Computed values

At the DFT (r2SCAN) level, K3(S2O7)(HSO4) (P21/c) shows an electron mass (along b) of 0.54 m_e, an electron mass (at 2° from c) of 0.65 m_e and an electron mass (at 2° from the normal to the bc plane) of 0.69 m_e.
At the hybrid DFT (HSE06) level, ThSi2-type yttrium disilicide shows a density of states within about 0.2 eV of the Fermi level of 0.343 states/eV per atom.
At the DFT (r2SCAN) level, Y2MnNi3Ge4 (P-4m2) shows a volume of 16 Å³ per atom.
At the DFT (r2SCAN) level, Ca2Pt2Ga3Ge (Cm) shows a colour CIELAB (L*) of 76, a colour CIELAB (a*) of 2, a colour CIELAB (b*) of 1 and a colour CIELAB (C*) of 2.
At the DFT (r2SCAN) level, Cu3ZnTe4 (P-43m) shows an energy of formation of -0.1 eV per atom.
At the DFT (r2SCAN) level, MoRh2Al8 (Immm) shows a mean Bader basin volume (Mo) of 26.8 Å³, a mean Bader basin volume (Rh) of 32.6 Å³ and a mean Bader basin volume (Al) of 9.2 Å³.
At the r2SCAN+U+rVV10 level, Rb2VBr2Cl4 (I4/mmm) shows a shear modulus of 7.9 GPa, a Young's modulus of 20.7 GPa, a Poisson ratio of 0.31, a density of 3.47 g/cm³, a hydrostatic bulk modulus of 18.2 GPa and a universal anisotropy index of 2.5.
According to hybrid DFT (HSE06), W replacing Hf paired with La replacing Hf (WHf–LaHf) in hafnium zirconate (HfZrO4) (Pc) (long-range-ordered alloy) (remark: some electrons of La_Hf–W_Hf(-5) may be the host's own; La_Hf–W_Hf(-5) may not be converged) has a net spin moment (charge -5) of 0 μB.
According to r2SCAN+U, Ce(HCO2)3 (R3m) has a rms displacement along one axis at 298 K (Ce) of 0.077 Å, a rms displacement along one axis at 298 K (H) of 0.216 Å, a rms displacement along one axis at 298 K (C) of 0.113 Å and a rms displacement along one axis at 298 K (O) of 0.121 Å.
At the DFT (r2SCAN) level, Ca2Ni3RuP4 (P-4m2) shows a shear modulus of 58.8 GPa, a Young's modulus of 153 GPa, a Poisson ratio of 0.30, a density of 5.46 g/cm³, a hydrostatic bulk modulus of 128 GPa and a universal anisotropy index of 0.19.
According to DFT (r2SCAN), Hf8C3N3S2 (P-3m1) has a nearest neighbours (Hf–C) of 2.22 Å, a nearest neighbours (Hf–N) of 2.24 Å and a nearest neighbours (Hf–S) of 2.62 Å.
At the r2SCAN+rVV10 with HSE06 band edges level, orthorhombic Ti3B4 (001)/cubic YNiBi (110) (remark: this method failed a lab check: a barrier's change between two metals on one substrate) shows an electron barrier of 0.223 eV and a hole barrier of -0.00390 eV.